{"formula": "Al4As3Sb", "sg": "Pmm2", "case": "+1% biaxial strain in the (001) plane", "xc": "DFT-LDA", "theoretical band gap [eV]": 0.77}
{"formula": "rhombohedral RuCuO3", "sg": "R-3, rhombohedral", "xc": "HISS", "remark": "doubtful: a missing or small moment may come from starting with too little spin, or none", "theoretical band gap [eV]": 0.00}
{"formula": "tetragonal La2Zr2O5Se2", "sg": "I4/mmm, tetragonal", "case": "p-type conduction", "xc": "HSE06+SOC", "largest ratio of power factor to scattering time at room temperature [×10¹⁰ W/(m K² s)]": 4.3, "largest ratio of power factor to scattering time at 600 K [×10¹⁰ W/(m K² s)]": 7.8, "largest ratio of power factor to scattering time at 900 K [×10¹⁰ W/(m K² s)]": 13}
{"formula": "tetragonal Cs4TlCl5(110) surface", "sg": "I4, tetragonal", "case": "film thickness 7.6 Å", "xc": "HSE06 hybrid DFT", "theoretical min. direct gap [eV]": 5.055}